Simulation summary

SrBaTe2 (space group R-3m, #166), +1.5% uniaxial strain along [11-20] | HSE | volume per atom: 41 A^3/atom
Rb2AgCrI6 (space group P-3m1) | r²SCAN | volume per atom: 40 A^3/atom
MoSiGe (space group P3212, #153), +0.75% biaxial strain in the (11-20) plane | PET-MAD-S 1.6 (machine-learned potential) | volume per atom: 14 A^3/atom
Y2SeS (space group R3m, #160) | r²SCAN | volume per atom: 23 A^3/atom